Computed values

According to PET-MAD-S 1.6 (machine-learned potential), monoclinic Ge5Si3 (Cm) has a unit cell volume (16 atoms) of 348.0 Å³. At the HSE06 level, rock-salt BaO (Fm-3m) shows a unit cell volume (8 atoms) of 169.1 Å³ and a volume per atom of 21.14 Å³. At the r2SCAN level, monoclinic Cs2Cu3F12K (C2/m) shows a unit cell volume (Z = 2) of 566.3 Å³ and a volume per atom of 15.73 Å³. According to r2SCAN+rVV10, trigonal MnN2Se2 (P-3m1) has a unit cell volume (5 atoms) of 107.4 Å³. According to r2SCAN+rVV10, tetragonal AgSeTe2 (I4/mmm) has a unit cell volume (8 atoms) of 203.8 Å³ and a volume per atom of 25.48 Å³. According to PET-OMat-S (machine-learned potential), orthorhombic Hf2NiSi4Ti (Pmm2) has a unit cell volume of 125.1 Å³ and a number of atoms in the cell of 8. At the vdW-DF-cx level, hexagonal B2Mn (P6/mmm) (remark: not the ground state) shows a unit cell volume (Z = 1) of 22.36 Å³ and a volume per atom of 7.454 Å³. At the r2SCAN level, YTiO3Br (C2/m) shows a unit cell volume (Z = 4) of 377.8 Å³.